First-principles data

GGA-PBEsol predicts that Y3Sc3RhSi2 [P-62m] has a unit cell volume of 195.9 Å³ and a number of atoms in the cell of 9.
r2SCAN meta-GGA gives VRuOs [Ama2] a volume of the conventional unit cell (12 atoms) of 164.2 Å³.
r2SCAN meta-GGA gives Ir1 Nb1 W2 [P42/mmc] a volume of the conventional unit cell (Z = 2) of 127.7 Å³.
GGA-PBE predicts that Ag1 Al2 Ni1 [R3m] has a conventional cell volume (hexagonal axes, 12 atoms) of 180.9 Å³.
revTPSS predicts that Nb3Au [Pm-3n] has a unit cell volume (Z = 2) of 139.7 Å³.
r2SCAN-L gives C5 Nb2 Si2 Ti1 [R3m] a cell volume V (hexagonal axes) of 375.2 Å³ and a number of formula units Z of 3.
r2SCAN meta-GGA predicts that Na2 Nb1 O4 Tl1 [I-42m] has a volume of the unit cell (Z = 2) of 264.1 Å³ and a volume per atom of 16.50 Å³.
MACE-MPA-0 (machine-learned potential) gives Ge3 Ni1 Pt2 Ti3 [Imm2] a cell volume V of 309.0 Å³, a number of atoms in the cell of 18 and a volume per atom of 17.17 Å³.